{"compound": "BaSr2In3", "space_group": "P4/mmm", "method": "r2SCAN meta-GGA", "energy above hull [meV/atom]": 37, "cohesive energy [eV/atom]": 2.67, "states at Fermi level [per eV per atom]": 0.60, "unenhanced Sommerfeld coefficient [mJ/(mol K²)]": 8.52, "density [g/cm³]": 5.18}
{"compound": "yttrium scandate (YScO3)", "space_group": "R3c", "method": "GGA-PBEsol", "lowest optical phonon at the zone centre (negative if imaginary) [cm⁻¹]": 166.7, "mean linear thermal expansion coefficient at 300 K [10⁻⁶/K]": 6.121, "thermal expansion coefficient across the c axis at 300 K [10⁻⁶/K]": 6.011, "thermal expansion coefficient along the c axis at 300 K [10⁻⁶/K]": 6.339, "mean Grüneisen parameter at 300 K": 1.058, "heat capacity at constant pressure at 300 K [J/(mol K)]": 99.45}
{"compound": "K2OSb2Sc2", "space_group": "I4/mmm", "method": "r²SCAN+rVV10", "energy above hull [meV/atom]": 13, "cohesive energy [eV/atom]": 4.25, "states at Fermi level [per eV per atom]": 0.016, "unenhanced Sommerfeld coefficient [mJ/(mol K²)]": 0.28, "density [g/cm³]": 3.95, "formation energy with spin-orbit coupling [eV/atom]": -1.575}
{"compound": "Ni3Ga7 with Zn on 7 of 14 Ga sites", "method": "r2SCAN meta-GGA", "remark": "it fails the test of stability", "volume change on forming from the elements [%]": -4.13, "heat of formation [eV/atom]": -0.142, "energy above competing phases [eV/atom]": 0.18}
{"compound": "CoIrMgSn", "space_group": "F-43m", "method": "PBEsol+DMFT", "electronic heat capacity coefficient γ [mJ/(mol K²)]": 12.856}
{"compound": "AsB2P", "space_group": "P-4m2", "method": "r2SCAN meta-GGA", "vibrational entropy (50 K) [J/(mol K)]": 1.2, "vibrational entropy (100 K) [J/(mol K)]": 8.0, "vibrational entropy (200 K) [J/(mol K)]": 28.8, "vibrational entropy (298 K) [J/(mol K)]": 50.0, "vibrational entropy (600 K) [J/(mol K)]": 103.6, "vibrational entropy (1000 K) [J/(mol K)]": 150.4}
{"compound": "Ag9LaZn3", "space_group": "C2/m", "method": "r2SCAN meta-GGA", "energy above hull [meV/atom]": 3, "cohesive energy [eV/atom]": 2.77, "states at Fermi level [per eV per atom]": 0.38, "unenhanced Sommerfeld coefficient [mJ/(mol K²)]": 11.6, "density [g/cm³]": 9.21}
{"compound": "S4Sc2Sr", "space_group": "Pnma", "method": "r2SCAN meta-GGA", "isochoric heat capacity (50 K) [J/(mol K)]": 31.5, "isochoric heat capacity (100 K) [J/(mol K)]": 89.6, "isochoric heat capacity (200 K) [J/(mol K)]": 142.8, "isochoric heat capacity (298 K) [J/(mol K)]": 158.9, "isochoric heat capacity (600 K) [J/(mol K)]": 170.8, "isochoric heat capacity (1000 K) [J/(mol K)]": 172.9}
{"compound": "Ba2AgZn6Ga", "space_group": "C2/m", "method": "r2SCAN meta-GGA", "energy above hull [meV/atom]": 88, "cohesive energy [eV/atom]": 2.08, "states at Fermi level [per eV per atom]": 0.45, "unenhanced Sommerfeld coefficient [mJ/(mol K²)]": 10.7, "density [g/cm³]": 6.09}
{"compound": "Ag3Al5Ba2", "space_group": "Ibam", "method": "r2SCAN meta-GGA", "energy above hull [meV/atom]": 59, "cohesive energy [eV/atom]": 3.31, "states at Fermi level [per eV per atom]": 0.46, "unenhanced Sommerfeld coefficient [mJ/(mol K²)]": 10.8, "density [g/cm³]": 5.15}
{"compound": "Sc4CoNi", "space_group": "C2/c", "method": "r2SCAN meta-GGA", "energy above hull [meV/atom]": 67, "cohesive energy [eV/atom]": 4.45, "states at Fermi level [per eV per atom]": 0.76, "unenhanced Sommerfeld coefficient [mJ/(mol K²)]": 10.68, "density [g/cm³]": 4.27}
{"compound": "B6FeO18Sr6Y", "space_group": "R-3", "method": "r²SCAN+U", "isochoric heat capacity (50 K) [J/(mol K)]": 96, "isochoric heat capacity (100 K) [J/(mol K)]": 259, "isochoric heat capacity (200 K) [J/(mol K)]": 442, "isochoric heat capacity (298 K) [J/(mol K)]": 544, "isochoric heat capacity (600 K) [J/(mol K)]": 691, "isochoric heat capacity (1000 K) [J/(mol K)]": 752}